First-principles data

* Ba3CdSb2O9 (P-3m1): r2SCAN shifted to the HSE06 gap ordinary-ray index of refraction at a wavelength of 589 nm 2.12, real part of the refractive index for E ∥ c at 589 nm 2.13
* PdP2 (Pa-3), temperature: 600, bands: hse06, doping: 21: Boltzmann transport at a constant relaxation time (r2SCAN's bands fitted to HSE06's, with spin-orbit coupling) S (n-type, 10²¹ cm⁻³, 600 K, constant τ) -112 μV K⁻¹, conductivity mass for n-type doping of 10²¹ cm⁻³ at 600 K 0.64 m0, electron complexity factor at 600 K and n = 10²¹ cm⁻³ 5.8, n-type PF_max (600 K, τ = 10 fs) 55.6 μW/(cm K²), best-axis power factor S²σ at optimal electron doping at 600 K for a relaxation time of 10 fs 55.6 μW/(cm K²), thermoelectric power factor (PF) anisotropy ratio, best/worst axis, with electron doping optimized for the best axis (T = 600 K) 1.0
* Ba3W2O9 (R-3m), V_O center, 18h site at (0.16, 0.84, 0.56): r2SCAN with HSE06 band edges (remark: further charges may be stable; By its imaginary polar vibration the perfect crystal would distort at 0 K, and these numbers are for the undistorted form) PL FWHM (300 K, hole capture, initial charge +1) 0.73 eV
* Cs4PbGe3Cl12 (Im-3m): r2SCAN+rVV10 nearest-neighbour bond length d(Ge–Cl) 2.56 Å, nearest-neighbour bond length d(Pb–Cl) 2.78 Å, nearest-neighbour bond length d(Cs–Cl) 3.77 Å
* SrGePN3 (Ama2): r2SCAN formation energy per atom -0.67 eV/atom
* Ca3GaN3 (P21/c): r2SCAN computed minimum direct energy gap 2.80 eV
* TiVMo2 (P4/mmm): r2SCAN interband ε2 at 0.5 eV 77, interband ε2 at 0.75 eV 47, interband ε2 at 1 eV 27, interband ε2 at 1.25 eV 24, interband ε2 at 1.5 eV 25, interband ε2 at 2 eV 24
* BaRu(AsO4)2 (P-3): r2SCAN average net Bader charge per Ba atom 1.70 e, average net Bader charge per Ru atom 2.01 e, average net Bader charge per As atom 2.79 e, average net Bader charge per O atom -1.16 e
* TiNiZn2 (F-43m): r2SCAN Ti 3d electron count per atom (filled states) 3.4, barycentre of the filled part of the Ti 3d band referenced to the Fermi energy -1.74 eV, Ni 3d electron count per atom (filled states) 8.9, barycentre of the filled part of the Ni 3d band referenced to the Fermi energy -1.94 eV, Zn 3d electron count per atom (filled states) 9.9, barycentre of the filled part of the Zn 3d band referenced to the Fermi energy -7.47 eV
* BaCoIrAs2 (I-4m2): r2SCAN average net Bader charge per Ba atom 1.32 e, average net Bader charge per Co atom 0.27 e, average net Bader charge per Ir atom -0.64 e, average net Bader charge per As atom -0.48 e
* Na3LiCu4S4 (C2/m): PET-OMat-S+D3(BJ) (machine-learned potential) transverse wave speed cT in a polycrystalline solid 2.823 km s⁻¹, Debye temperature from elastic wave velocities 370.9 K
* Mo2CuGa5 (P-4m2): r2SCAN interband ε2 at 0.5 eV 10, interband ε2 at 0.75 eV 13, interband ε2 at 1 eV 13, interband ε2 at 1.25 eV 12, interband ε2 at 1.5 eV 12, interband ε2 at 2 eV 17